Simulation summary

Calculations on the manganese iron tungsten oxide MnFeW$_{2}$O$_{8}$ (space group C2/m, No. 12) with PBE+U (remark: another spin order may be lower) yield a total spin moment of 9.0 μB/formula unit. Calculations on BaNbO$_{2}$N (space group Pma2, No. 28) with DFT-HSE06 yield a total magnetic moment of 0.00 μB per formula unit. Calculations on Co2HfSi (space group Cmcm) with DFT-r2SCAN yield a M$_{tot}$ of 0.00 μB per formula unit. With DFT-r2SCAN, we obtain for TiGeF$_{6}$ (space group P2$_{1}$3, No. 198) a magnetic moment of 0.00 μB per formula unit. With r²SCAN+U, we obtain for the copper cobalt scandium fluoride CuCoScF$_{7}$ (space group P$\bar{1}$, No. 2) (remark: the magnetic order is undecided) a magnetic moment of 1.0 μB per formula unit. With r²SCANh, we obtain for the magnesium nickel oxide Mg$_{3}$NiO$_{4}$ (space group Pm$\bar{3}$m, No. 221) a magnetic moment of 0.00 μB/formula unit. Calculations on Cu6MgO8 (space group Fm-3m) with DFT-r2SCAN yield a net moment per formula unit of 1.98 μB. With r²SCAN+rVV10, we obtain for the lead tin fluoride PbSnF$_{8}$ (space group I$\bar{4}$m2, No. 119) a magnetic moment of 0.00 μB per formula unit. With r²SCAN+U, we obtain for BaLaNiPaO$_{6}$ (space group Pc, No. 7) (remark: the magnetic order is undecided) a magnetic moment of 0.00 μB per formula unit. With DFT-HSE06, we obtain for the silver rhodium iridium sulfide Ag$_{2}$RhIrS$_{4}$ (space group P$\bar{3}$m1, No. 164) a magnetic moment of 0.00 μB/formula unit. Calculations on CeTcPO (space group P4/nmm, No. 129) with DFT-r2SCAN yield a magnetic moment of 0.42 μB/formula unit. Calculations on Rb2PaTaO6 (space group Imma) with DFT-r2SCAN yield a magnetic moment per formula unit of 0.00 μB.